[r2SCAN+U shifted to the HSE06 gap] lutetium nickel fluoride LuNiF6 (C2/m): refractive index at 589 nm (at 23° from c) = 1.62, refractive index at 589 nm (along b) = 1.64, refractive index at 589 nm (at 11° from a) = 1.68
[r2SCAN shifted to the HSE06 gap] CuAs2O6 (C2/m): refractive index at 589 nm (at 35° from a) = 1.88, refractive index at 589 nm (at 41° from c) = 2.01, refractive index at 589 nm (along b) = 2.02
[r2SCAN shifted to the HSE06 gap] NaGd3Ti2Sb2O14 (C2/m): refractive index at 589 nm (at 4° from a) = 2.06, refractive index at 589 nm (along b) = 2.07, refractive index at 589 nm (nearly perpendicular to the ab plane) = 2.13
[r2SCAN+rVV10 shifted to the HSE06 gap] C15H12F2N4O (P-1): refractive index at 589 nm (at 31° from b) = 1.55, refractive index at 589 nm (nearly perpendicular to the bc plane) = 1.98, refractive index at 589 nm (at 31° from c) = 2.32
[r2SCAN shifted to the HSE06 gap] lithium uranium vanadium oxide Li2U3V2O15 (I4_1/amd): refractive index at 589 nm (across c) = 1.96, refractive index at 589 nm (along c) = 2.06
[r2SCAN shifted to the HSE06 gap] matlockite-type barium hydride chloride: refractive index at 589 nm (across c) = 1.87, refractive index at 589 nm (along c) = 1.86
[r2SCAN+U shifted to the HSE06 gap] Sn2MoO6 (P321): refractive index at 589 nm (across c) = 2.35, refractive index at 589 nm (along c) = 2.21
[r2SCAN+rVV10 shifted to the HSE06 gap] rubidium calcium protactinium selenide Rb3Ca2PaSe6 (C2/m): refractive index at 589 nm (perpendicular to the ab plane) = 2.23, refractive index at 589 nm (along b) = 2.31, refractive index at 589 nm (along a) = 2.32
[r2SCAN+U shifted to the HSE06 gap] rubidium cobalt chromium oxide RbCoCr2O8 (P-1): refractive index at 589 nm (at 34° from c) = 2.22, refractive index at 589 nm (at 8° from a) = 2.28, refractive index at 589 nm (at 34° from b) = 2.33
[r2SCAN shifted to the HSE06 gap] Ag2Mg2TeO6 (C2/m): refractive index at 589 nm (at 41° from a) = 1.93, refractive index at 589 nm (at 32° from c) = 1.93, refractive index at 589 nm (along b) = 1.94
[r2SCAN+U shifted to the HSE06 gap] Ca3Fe3SbSi2O14 (P321): refractive index at 589 nm (across c) = 1.86, refractive index at 589 nm (along c) = 1.90
[r2SCAN shifted to the HSE06 gap] beryllium tin phosphide BeSnP2 (I-42d): refractive index at 589 nm (across c) = 3.50, refractive index at 589 nm (along c) = 3.32
[r2SCAN+rVV10 shifted to the HSE06 gap] RbCu2ICl2 (P21/m): refractive index at 589 nm (at 36° from c) = 1.97, refractive index at 589 nm (along b) = 1.98, refractive index at 589 nm (at 15° from a) = 2.05
[r2SCAN shifted to the HSE06 gap] NaNS2O4F2 (P21/c): refractive index at 589 nm (at 4° from c) = 1.49, refractive index at 589 nm (along b) = 1.51, refractive index at 589 nm (nearly perpendicular to the bc plane) = 1.56
[r2SCAN shifted to the HSE06 gap] RbNa8Ga3P6 (Pnma): refractive index at 589 nm (along a) = 3.34, refractive index at 589 nm (along b) = 2.41, refractive index at 589 nm (along c) = 3.47
[r2SCAN shifted to the HSE06 gap] K2ZnSb(SH)S3 (P-1): refractive index at 589 nm (nearly perpendicular to the ac plane) = 2.08, refractive index at 589 nm (at 16° from a) = 2.24, refractive index at 589 nm (at 19° from c) = 2.26
[r2SCAN+rVV10 shifted to the HSE06 gap] TlPCl3 (P-1): refractive index at 589 nm (nearly perpendicular to the ac plane) = 1.95, refractive index at 589 nm (at 3° from c) = 2.02, refractive index at 589 nm (at 3° from a) = 5.26
[r2SCAN shifted to the HSE06 gap] NaLiMgCl4 (Imma): refractive index at 589 nm (along a) = 1.64, refractive index at 589 nm (along b) = 1.65, refractive index at 589 nm (along c) = 1.65
[r2SCAN shifted to the HSE06 gap] lanthanum molybdenum nitride LaMoN3 (Pm): refractive index at 589 nm (at 24° from c) = 3.29, refractive index at 589 nm (at 29° from a) = 3.86, refractive index at 589 nm (along b) = 4.23
[r2SCAN shifted to the HSE06 gap] potassium strontium neptunium oxide KSrNpO4 (I4mm): refractive index at 589 nm (across c) = 1.88, refractive index at 589 nm (along c) = 1.94
[r2SCAN+rVV10 shifted to the HSE06 gap] SrIn2P2 (R-3m): refractive index at 589 nm (across c) = 3.63, refractive index at 589 nm (along c) = 3.80
[r2SCAN+U shifted to the HSE06 gap] RaMnP2O7 (P-1): refractive index at 589 nm (at 23° from b) = 1.68, refractive index at 589 nm (at 12° from c) = 1.69, refractive index at 589 nm (at 30° from a) = 1.70
[r2SCAN shifted to the HSE06 gap + spin-orbit coupling] NaBa2NpO6 (C2/m): refractive index at 589 nm (along b) = 2.02, refractive index at 589 nm (at 53° from a) = 2.03, refractive index at 589 nm (at 17° from c) = 2.05
[r2SCAN shifted to the HSE06 gap + spin-orbit coupling] Bi4Te3Se3 (Cm): refractive index at 589 nm (along c) = 4.60, refractive index at 589 nm (along b) = 4.63, refractive index at 589 nm (perpendicular to the bc plane) = 5.40
[r2SCAN shifted to the HSE06 gap] Cs2Li2GeO4 (P-1): refractive index at 589 nm (at 31° from b) = 1.73, refractive index at 589 nm (at 46° from a) = 1.74, refractive index at 589 nm (at 39° from c) = 1.75
[r2SCAN+rVV10 shifted to the HSE06 gap] C3H5F5N2O2V2 (P21): refractive index at 589 nm (at 41° from a) = 1.53, refractive index at 589 nm (at 14° from c) = 1.65, refractive index at 589 nm (along b) = 1.81
[r2SCAN shifted to the HSE06 gap] Li3Tb2YS6 (C2/m): refractive index at 589 nm (perpendicular to the ab plane) = 2.36, refractive index at 589 nm (along a) = 2.48, refractive index at 589 nm (along b) = 2.48
[r2SCAN shifted to the HSE06 gap + spin-orbit coupling] rubidium yttrium actinium oxide Rb4YAc3O8 (R-3m): refractive index at 589 nm (across c) = 1.90, refractive index at 589 nm (along c) = 1.83
[r2SCAN+rVV10 shifted to the HSE06 gap] C12H10Cl2N2O2 (P-1): refractive index at 589 nm (at 19° from b) = 1.67, refractive index at 589 nm (at 46° from c) = 1.84, refractive index at 589 nm (at 43° from a) = 1.88
[r2SCAN+rVV10 shifted to the HSE06 gap] HAs2PO6 (P2_1/c): refractive index at 589 nm (along b) = 1.79, refractive index at 589 nm (at 7° from c) = 1.80, refractive index at 589 nm (nearly perpendicular to the bc plane) = 1.83
[r2SCAN+rVV10 shifted to the HSE06 gap] Mg2GeI6 (P-31m): refractive index at 589 nm (across c) = 2.47, refractive index at 589 nm (along c) = 2.38
[r2SCAN+rVV10 shifted to the HSE06 gap] RbCeZnS3 (Cmcm): refractive index at 589 nm (along a) = 2.10, refractive index at 589 nm (along b) = 1.98, refractive index at 589 nm (along c) = 2.09